Computed values

PET-MAD-S 1.6 (machine-learned potential) predicts that Hf3TaRh2 in P4/mmm has a unit cell volume of 108.4 Å³, a number of atoms in the cell of 6 and a volume per atom of 18.07 Å³.
SevenNet-0 (machine-learned potential) predicts that Mg2CdZnSe2S2 in Cm has a unit cell volume of 397.9 Å³ and a number of atoms in the cell of 16.
DFT (PBE) gives trivanadium silicide (V3Si) in P6_3/mmc, hexagonal a conventional cell volume (Z = 2) of 105.9 Å³ and a volume per atom of 13.24 Å³.
DFT (PBEsol) gives SnPb2S3 in Immm, orthorhombic a volume of the conventional unit cell of 298.6 Å³, a number of formula units Z of 2 and a volume per atom of 24.88 Å³.
hybrid DFT (HSE06) predicts that hcp Sr in P63/mmc has a unit cell volume (2 atoms) of 114.8 Å³.
PBE+D3(BJ) predicts that Bi2S2Se in P-3m1, trigonal has a volume of the unit cell of 166.1 Å³ and a number of formula units Z of 1.
MACE-MPA-0 (machine-learned potential) gives HfNbSi in Pnma, orthorhombic a volume of the unit cell of 211.2 Å³ and a number of atoms in the cell of 12.
DFT (r2SCAN) predicts that Y2SbTe2 in Ibam, orthorhombic has a unit cell volume of 628.6 Å³ and a number of formula units Z of 4.
DFT (r2SCAN) predicts that NiIn2 in R-3m, rhombohedral has a volume of the conventional unit cell (hexagonal axes) of 345.6 Å³, a number of atoms in the cell of 18 and a volume per atom of 19.20 Å³.
hybrid DFT (HSE06) gives ferroelectric lithium tantalate in R3c, rhombohedral a volume of the conventional unit cell (hexagonal axes) of 315.4 Å³ and a number of atoms in the cell of 30.
DFT (r2SCAN) gives PbSnO3 in R-3 a unit cell volume (hexagonal axes) of 522.6 Å³, a number of formula units Z of 6 and a volume per atom of 17.42 Å³.
r²SCAN+U gives CsMgVF6 in Imma, orthorhombic a unit cell volume (36 atoms) of 555.5 Å³ and a volume per atom of 15.43 Å³.
DFT (PBEsol) predicts that SmCd3 in P6_3/mmc, hexagonal has a cell volume V of 184.5 Å³ and a number of atoms in the cell of 8.
N12 predicts that Ag2ZnTiTe4 in I-4, tetragonal has a volume of the conventional unit cell of 482.9 Å³, a number of atoms in the cell of 16 and a volume per atom of 30.18 Å³.
r²SCAN+U predicts that Li3Ni3TaO7 in R3, rhombohedral has a cell volume V (hexagonal axes) of 383.5 Å³ and a number of atoms in the cell of 42.
DFT (r2SCAN) gives CsBeAs in Imma, orthorhombic a conventional cell volume of 360.0 Å³, a number of formula units Z of 4 and a volume per atom of 30.00 Å³.
hybrid DFT (HSE06) gives Zn2BeMoN4 in Pmn21 a unit cell volume (16 atoms) of 174.7 Å³.
DFT (r2SCAN) gives RhCu6Au in Cmmm, orthorhombic a volume of the conventional unit cell (16 atoms) of 201.4 Å³.
DFT (r2SCAN) predicts that Mg7Sn in P-6m2, hexagonal has a volume of the conventional unit cell of 180.4 Å³, a number of formula units Z of 1 and a volume per atom of 22.55 Å³.
SevenNet-0 (machine-learned potential) predicts that Cs2AgBi in Cmcm, orthorhombic (remark: doubtful: it relaxed to a cell whose proportions differ from the given one's by over 8%) has a unit cell volume (16 atoms) of 736.6 Å³.
hybrid DFT (HSE06) predicts that Ti2NSb in P6_3/mmc, hexagonal has a cell volume (Z = 2) of 114.0 Å³.
DFT (r2SCAN) predicts that Ti2Ta3Mo4 in P-3m1, trigonal has a unit cell volume of 148.3 Å³, a number of formula units Z of 1 and a volume per atom of 16.48 Å³.
DFT (r2SCAN) gives YTa6C3S6 in C2/m, monoclinic a cell volume V (Z = 2) of 536.0 Å³.
DFT (PBEsol) gives InAl2Sb3 in P3m1, trigonal a cell volume V of 368.7 Å³ and a number of formula units Z of 2.
PBE+rVV10L gives NaAgSc2Te2Se2 in P4/mmm, tetragonal a volume of the unit cell of 191.3 Å³ and a number of atoms in the cell of 8.
DFT (PBE) predicts that AgFeGa4Se8 in C2 has a conventional cell volume (28 atoms) of 706.1 Å³ and a volume per atom of 25.22 Å³.
hybrid DFT (HSE06) predicts that NaLaOsH6 in F-43m, cubic has a volume of the unit cell (36 atoms) of 390.8 Å³ and a volume per atom of 10.86 Å³.
DFT (r2SCAN) predicts that CaSc2Ni in Pnma, orthorhombic has a unit-cell volume of 377.0 Å³, a number of formula units Z of 4 and a volume per atom of 23.56 Å³.
SevenNet-0 (machine-learned potential) predicts that Rb2Na2Cd2Te3Se in Pm has a cell volume V of 362.2 Å³ and a number of formula units Z of 1.
DFT (r2SCAN) predicts that yttrium sesquicarbide (Y2C3) in I-43d, cubic has a unit cell volume (Z = 8) of 560.0 Å³.
DFT (PBEsol) gives Ge3SiO8 in R-3, rhombohedral a conventional cell volume (hexagonal axes) of 299.9 Å³ and a number of formula units Z of 3.
r²SCAN+rVV10 gives Sn3Hg3Se2Te4 in Cm, monoclinic a cell volume V of 672.9 Å³ and a number of atoms in the cell of 24.